Calculated properties

ScMn3Ni8 (P3m1)
functional: r2SCAN+SOC
magnetocrystalline anisotropy K: 0.49 MJ/m³
magnetic anisotropy energy (MAE): 0.041 meV per magnetic atom
μ₀H_K: 0.97 T
hardness parameter κ: 0.62
theoretical (BH)_max: 316 kJ/m³
spin-only saturation magnetization μ₀M_s: 1.26 T

Ba2NiCu (R3m)
functional: r2SCAN+rVV10
per-atom electron population of the occupied Ba(5p) states: 6.0
barium 5p band centre (filled states only, Fermi level at zero): -14.10 eV
per-atom electron population of the occupied Ni(3d) states: 9.1
nickel 3d band centre (filled states only, Fermi level at zero): -1.33 eV
per-atom electron population of the occupied Cu(3d) states: 9.8
copper 3d band centre (filled states only, Fermi level at zero): -3.08 eV

Ti6VGa (Amm2)
functional: DFT (r2SCAN)
shear modulus G: 33.8 GPa
tensile modulus: 91.9 GPa
Poisson's ratio ν: 0.36
density: 5.04 g/cm3
B: 110 GPa
universal elastic anisotropy index: 2.3

rhombohedral Bi2Te3 (R-3m), Te vacancy, site 6c at 0 0 0.21, in the growth that favours it most
functional: r2SCAN+rVV10 with HSE06 band edges
remark: further charges may be stable
defect formation energy at the valence band maximum (q = +2): 0.31 eV
defect formation energy at the valence band maximum (q = +1): 0.85 eV
defect formation energy at the valence band maximum (q = 0): 1.21 eV

Zr4Co2In3Ga2 (P2/m)
functional: DFT (r2SCAN)
plasma frequency ω_p: 2.62 eV
v_F,rms: 3.75 ×10⁵ m/s
ρ·λ: 28.3 ×10⁻¹⁶ Ω m²
minimum unscreened plasma frequency: 1.64 eV
maximum plasma frequency: 3.57 eV
ρλ product along the best axis: 16.5 ×10⁻¹⁶ Ω m²

hydrogen in copper at 600 K
functional: DFT (r2SCAN)
segregation free energy at grain boundaries (ΔF_seg): -0.212 eV
grain boundary segregation energy for the lowest-energy site: -0.298 eV
volume change per solute atom: 2.89 Å³

Ba4AsTe2Br (I4/mmm)
functional: DFT (r2SCAN)
Debye temperature from elastic wave velocities: 179.3 K

Nb6C5O (C2/m)
functional: DFT (r2SCAN)
interband ε_2 at 0.5 eV: 98
interband ε_2 at 0.75 eV: 60
interband ε_2 at 1 eV: 45
interband ε_2 at 1.25 eV: 39
interband ε_2 at 1.5 eV: 29
interband ε_2 at 2 eV: 18

Ni3Co3Ga2 (Pmmm), +3.6% isotropic strain within the (001) plane
functional: optB88-vdW
DOS within ~0.2 eV of E_F: 1.186 states/eV per atom
spin polarization near E_F: -72.66 %
maximum site-projected spin moment: 1.361 μB

YAuO (P4/nmm)
functional: hybrid DFT (HSE06)
calculated energy band gap: 0.00 eV

TlCe2Se6 (Immm)
functional: r2SCAN+rVV10
average volume per atom: 28.3 Å3/atom

rhombohedral LaOF (R-3m), N on O's site, in the growth that favours it most
functional: r2SCAN with HSE06 band edges
defect formation energy at the valence band maximum (q = +3): -3.10 eV
defect formation energy at the valence band maximum (q = +2): -1.93 eV
defect formation energy at the valence band maximum (q = 0): 1.85 eV
defect formation energy at the valence band maximum (q = -1): 3.99 eV